First-principles data

compound & symmetry & functional & result \\
\hline
tetragonal Nb$_3$Mo$_5$ & No. 115 & r2SCAN+SOC & unit-cell volume 131.0 Å³; number of atoms in the cell 8; volume per atom 16.38 Å³ \\
hexagonal Ga$_2$NP & No. 187 & LDA & cell volume V (Z = 1) 75.03 Å³ \\
trigonal Sr$_2$Zn$_6$In & No. 164 & r2SCAN+SOC & unit cell volume (Z = 1) 189.7 Å³ \\
monoclinic LiSnSbSe$_3$ & No. 14 & r2SCAN+rVV10 & unit cell volume 604.8 Å³; number of formula units Z 4; volume per atom 25.20 Å³ \\
Nb5Ge3 & I4/mcm & r²SCAN & cell volume 533.4 Å³; number of atoms in the cell 32 \\
La2Rh4CoAs3 & P-4m2 & MACE-MPA-0 (machine-learned potential) & unit cell volume 183.4 Å³; number of formula units Z 1 \\
tetragonal Ta$_3$Co$_2$ & No. 127 & r²SCAN & cell volume 149.7 Å³; number of formula units Z 2; volume per atom 14.97 Å³ \\
rhombohedral CaGa$_2$B$_2$O$_7$ & No. 167 & MACE-MPA-0 (machine-learned potential) & unit cell volume (hexagonal axes, Z = 6) 1021 Å³ \\
B2 NiSi & Pm-3m & GGA-PBEsol & cell volume (Z = 1) 22.08 Å³ \\
monoclinic Ag$_2$In$_2$SeS$_3$ & No. 5 & r2SCAN+rVV10 & cell volume (16 atoms) 400.2 Å³ \\
monoclinic Co$_2$Ni$_2$SiGe & No. 6 & GGA-PBE & unit-cell volume (12 atoms) 136.3 Å³ \\
tetragonal SrEuF$_4$ & No. 123 & r²SCAN & unit cell volume 97.56 Å³; number of formula units Z 1 \\